Computed values

trigonal K2MoF6 in No. 164 by r2SCAN+U -> energy above the ground-state hull 0.0 meV atom⁻¹, density 3.53 g/cm3
orthorhombic RbGa3I4 in No. 65 by r2SCAN+rVV10 -> E_form -0.60 eV atom⁻¹
monoclinic MnPdRh2S8 in No. 10 by r²SCAN -> total magnetic moment per atom 0.27 μ_B/atom
triclinic Ba2CuMgSb2F14 in No. 2 by r²SCAN -> electron effective mass for density of states calculations 15 m_0, effective DOS N_c (T = 300 K) 1.4e+21 cm⁻³, separation between the lowest conduction band and the next one of the same spin 0.83 eV, ΔE from CBM to opposite-spin CBM 3.06 eV, density-of-states mass m_d* for holes 11 m_0, valence-band effective DOS at room temperature 9.5e+20 cm⁻³
monoclinic C10H12Br4N2Pb in No. 12 by r2SCAN+rVV10 -> energy above the ground-state hull 160 meV atom⁻¹, cohesive energy per atom 4.51 eV atom⁻¹, density 3.00 g/cm3, formation enthalpy with spin-orbit coupling -0.232 eV atom⁻¹
monoclinic lithium tetrabromogallate(001) surface in No. 14, Br termination above Br and Li, from the bulk band edges by r2SCAN+rVV10 -> surface IP 7.39 eV
CaBeB2O5 in C2 by HSE -> calculated smallest direct gap 7.30 eV
Y3Pd2Cu in P21/m by r²SCAN -> modulus of rigidity (G) 25.8 GPa, Young's modulus (Y) 70.1 GPa, transverse contraction ratio 0.36, density 6.80 g/cm3, incompressibility K 82.0 GPa, elastic anisotropy (universal index) 0.24
rhombohedral SnGe4Te4Se in No. 160 by r2SCAN+rVV10 -> energy above the ground-state hull 33 meV atom⁻¹, cohesive energy per atom 3.36 eV atom⁻¹, density 6.09 g/cm3, formation enthalpy with spin-orbit coupling -0.111 eV atom⁻¹
tetragonal BaSr3S4 in No. 123 by AM05 -> E_form -2.29 eV atom⁻¹
tetragonal YCuPO in No. 129 by r²SCAN -> spectral extent of optical hyperbolicity 0.76 eV, mean imaginary dielectric constant ε₂ due to interband transitions at wavelengths of 800 to 2500 nm 6.4
monoclinic K7Li5Sb4O16 in No. 3 by r²SCAN (remark: doubtful) -> reciprocal of the direction-averaged inverse hole effective mass 4.605 m_0